Simulation summary

NH4NO3-II | HSE06 | calculated band gap E_g: 5.19 eV